According to DFT (r2SCAN), AlB2-type B$_2$Zr has a vibrational free energy at 50 K of 90 meV/atom, a vibrational free energy at 100 K of 90 meV/atom, a vibrational free energy at 200 K of 86 meV/atom, a vibrational free energy at 298 K of 76 meV/atom, a vibrational free energy at 600 K of 16 meV/atom and a vibrational free energy at 1000 K of -116 meV/atom.
According to DFT (r2SCAN), Ba2Ag2SeSF2 in P4mm has a vibrational free energy at 50 K of 24 meV/atom, a vibrational free energy at 100 K of 18 meV/atom, a vibrational free energy at 200 K of -7 meV/atom, a vibrational free energy at 298 K of -43 meV/atom, a vibrational free energy at 600 K of -198 meV/atom and a vibrational free energy at 1000 K of -464 meV/atom.
At the DFT (r2SCAN) level, alpha-AlH$_3$ shows a vibrational free energy at 50 K of 174 meV/atom, a vibrational free energy at 100 K of 174 meV/atom, a vibrational free energy at 200 K of 171 meV/atom, a vibrational free energy at 298 K of 165 meV/atom, a vibrational free energy at 600 K of 128 meV/atom and a vibrational free energy at 1000 K of 40 meV/atom.
According to DFT (r2SCAN), hexagonal CuGd$_3$S$_7$Sn in P6$_3$, #173 has a vibrational free energy at 50 K of 34 meV/atom, a vibrational free energy at 100 K of 30 meV/atom, a vibrational free energy at 200 K of 11 meV/atom, a vibrational free energy at 298 K of -18 meV/atom, a vibrational free energy at 600 K of -149 meV/atom and a vibrational free energy at 1000 K of -383 meV/atom.
At the r²SCAN+rVV10 level, rhombohedral Bi$_6$O$_{12}$W in R$\bar{3}$, #148 shows a vibrational free energy at 50 K of 50 meV/atom, a vibrational free energy at 100 K of 47 meV/atom, a vibrational free energy at 200 K of 32 meV/atom, a vibrational free energy at 298 K of 8 meV/atom, a vibrational free energy at 600 K of -105 meV/atom and a vibrational free energy at 1000 K of -311 meV/atom.
At the DFT (r2SCAN) level, monoclinic O$_3$RuSr in P2$_1$/m, #11 shows a vibrational free energy at 50 K of 62 meV/atom, a vibrational free energy at 100 K of 61 meV/atom, a vibrational free energy at 200 K of 51 meV/atom, a vibrational free energy at 298 K of 33 meV/atom, a vibrational free energy at 600 K of -57 meV/atom and a vibrational free energy at 1000 K of -232 meV/atom.
According to r²SCAN+rVV10, monoclinic GePdS$_2$Se in C2/m, #12 has a vibrational free energy at 50 K of 39 meV/atom, a vibrational free energy at 100 K of 35 meV/atom, a vibrational free energy at 200 K of 18 meV/atom, a vibrational free energy at 298 K of -9 meV/atom, a vibrational free energy at 600 K of -133 meV/atom and a vibrational free energy at 1000 K of -356 meV/atom.
At the DFT (r2SCAN) level, Sm4O4Se3 in Amm2 shows a vibrational free energy at 50 K of 43 meV/atom, a vibrational free energy at 100 K of 40 meV/atom, a vibrational free energy at 200 K of 23 meV/atom, a vibrational free energy at 298 K of -2 meV/atom, a vibrational free energy at 600 K of -121 meV/atom and a vibrational free energy at 1000 K of -337 meV/atom.
At the DFT (r2SCAN) level, hexagonal AlBBaF$_2$O$_3$ in P$\bar{6}$2c, #190 shows a vibrational free energy at 50 K of 84 meV/atom, a vibrational free energy at 100 K of 82 meV/atom, a vibrational free energy at 200 K of 73 meV/atom, a vibrational free energy at 298 K of 56 meV/atom, a vibrational free energy at 600 K of -27 meV/atom and a vibrational free energy at 1000 K of -189 meV/atom.
At the r²SCAN+rVV10 level, trigonal Ga$_2$Mg$_2$S$_3$Se$_2$ in P$\bar{3}$m1, #164 shows a vibrational free energy at 50 K of 38 meV/atom, a vibrational free energy at 100 K of 35 meV/atom, a vibrational free energy at 200 K of 20 meV/atom, a vibrational free energy at 298 K of -6 meV/atom, a vibrational free energy at 600 K of -126 meV/atom and a vibrational free energy at 1000 K of -345 meV/atom.
According to DFT (r2SCAN), monoclinic AgO$_7$Si$_2$Zr in C2, #5 has a vibrational free energy at 50 K of 82 meV/atom, a vibrational free energy at 100 K of 80 meV/atom, a vibrational free energy at 200 K of 71 meV/atom, a vibrational free energy at 298 K of 55 meV/atom, a vibrational free energy at 600 K of -26 meV/atom and a vibrational free energy at 1000 K of -186 meV/atom.
At the DFT (r2SCAN) level, orthorhombic ordered Mg$_{0.25}$Cd$_{0.75}$O in Cmmm, #65 shows a vibrational free energy at 50 K of 47 meV/atom, a vibrational free energy at 100 K of 45 meV/atom, a vibrational free energy at 200 K of 32 meV/atom, a vibrational free energy at 298 K of 11 meV/atom, a vibrational free energy at 600 K of -96 meV/atom and a vibrational free energy at 1000 K of -295 meV/atom.
At the DFT (r2SCAN) level, AgMgP2O7 in C2 shows a vibrational free energy at 50 K of 89 meV/atom, a vibrational free energy at 100 K of 88 meV/atom, a vibrational free energy at 200 K of 80 meV/atom, a vibrational free energy at 298 K of 65 meV/atom, a vibrational free energy at 600 K of -11 meV/atom and a vibrational free energy at 1000 K of -163 meV/atom.
According to DFT (r2SCAN), cubic B$_6$Fe$_{21}$Mn$_2$ in Fm$\bar{3}$m, #225 has a vibrational free energy at 50 K of 52 meV/atom, a vibrational free energy at 100 K of 50 meV/atom, a vibrational free energy at 200 K of 40 meV/atom, a vibrational free energy at 298 K of 20 meV/atom, a vibrational free energy at 600 K of -79 meV/atom and a vibrational free energy at 1000 K of -268 meV/atom.
According to DFT (r2SCAN), monoclinic InLiO$_8$W$_2$ in C2/c, #15 has a vibrational free energy at 50 K of 72 meV/atom, a vibrational free energy at 100 K of 71 meV/atom, a vibrational free energy at 200 K of 62 meV/atom, a vibrational free energy at 298 K of 46 meV/atom, a vibrational free energy at 600 K of -38 meV/atom and a vibrational free energy at 1000 K of -203 meV/atom.
At the r²SCAN+rVV10 level, hexagonal AlSe in P$\bar{6}$m2, #187 shows a vibrational free energy at 50 K of 40 meV/atom, a vibrational free energy at 100 K of 36 meV/atom, a vibrational free energy at 200 K of 19 meV/atom, a vibrational free energy at 298 K of -8 meV/atom, a vibrational free energy at 600 K of -131 meV/atom and a vibrational free energy at 1000 K of -353 meV/atom.
At the DFT (r2SCAN) level, cubic FeGeHfRu in F$\bar{4}$3m, #216 shows a vibrational free energy at 50 K of 35 meV/atom, a vibrational free energy at 100 K of 32 meV/atom, a vibrational free energy at 200 K of 17 meV/atom, a vibrational free energy at 298 K of -8 meV/atom, a vibrational free energy at 600 K of -130 meV/atom and a vibrational free energy at 1000 K of -349 meV/atom.
According to r²SCAN+rVV10, tetragonal GeHfTe in P4/nmm, #129 has a vibrational free energy at 50 K of 26 meV/atom, a vibrational free energy at 100 K of 21 meV/atom, a vibrational free energy at 200 K of 0.0 meV/atom, a vibrational free energy at 298 K of -33 meV/atom, a vibrational free energy at 600 K of -177 meV/atom and a vibrational free energy at 1000 K of -427 meV/atom.
According to DFT (r2SCAN), orthorhombic CaO$_4$Sc$_2$ in Cmcm, #63 has a vibrational free energy at 50 K of 65 meV/atom, a vibrational free energy at 100 K of 64 meV/atom, a vibrational free energy at 200 K of 58 meV/atom, a vibrational free energy at 298 K of 43 meV/atom, a vibrational free energy at 600 K of -36 meV/atom and a vibrational free energy at 1000 K of -198 meV/atom.
According to DFT (r2SCAN), CaBiO3 in R3 has a vibrational free energy at 50 K of 51 meV/atom, a vibrational free energy at 100 K of 49 meV/atom, a vibrational free energy at 200 K of 37 meV/atom, a vibrational free energy at 298 K of 17 meV/atom, a vibrational free energy at 600 K of -86 meV/atom and a vibrational free energy at 1000 K of -279 meV/atom.
At the DFT (r2SCAN) level, hexagonal Ge$_6$Mn$_6$Sc in P6/mmm, #191 shows a vibrational free energy at 50 K of 37 meV/atom, a vibrational free energy at 100 K of 35 meV/atom, a vibrational free energy at 200 K of 21 meV/atom, a vibrational free energy at 298 K of -4 meV/atom, a vibrational free energy at 600 K of -121 meV/atom and a vibrational free energy at 1000 K of -336 meV/atom.
According to r²SCAN+rVV10, hexagonal IORb$_3$ in P6$_3$/mmc, #194 has a vibrational free energy at 50 K of 16 meV/atom, a vibrational free energy at 100 K of 6 meV/atom, a vibrational free energy at 200 K of -29 meV/atom, a vibrational free energy at 298 K of -75 meV/atom, a vibrational free energy at 600 K of -261 meV/atom and a vibrational free energy at 1000 K of -568 meV/atom.
According to r²SCAN+U, orthorhombic CoCrO$_4$ in Cmcm, #63 has a vibrational free energy at 50 K of 76 meV/atom, a vibrational free energy at 100 K of 74 meV/atom, a vibrational free energy at 200 K of 66 meV/atom, a vibrational free energy at 298 K of 51 meV/atom, a vibrational free energy at 600 K of -31 meV/atom and a vibrational free energy at 1000 K of -194 meV/atom.
According to DFT (r2SCAN), tetragonal ordered AlAs$_{0.5}$P$_{0.5}$ in I$\bar{4}$2d, #122 has a vibrational free energy at 50 K of 51 meV/atom, a vibrational free energy at 100 K of 49 meV/atom, a vibrational free energy at 200 K of 38 meV/atom, a vibrational free energy at 298 K of 18 meV/atom, a vibrational free energy at 600 K of -83 meV/atom and a vibrational free energy at 1000 K of -274 meV/atom.